We ran r2SCAN on N40 Ti23 in I4/mmm and found that its unit cell volume (126 atoms) is 1334 Å³ and its volume per atom is 10.59 Å³.
We ran PBEsol on ZrTiO4 in Pmn21 and found that its unit cell volume (12 atoms) is 225.3 Å³ and its volume per atom is 18.77 Å³.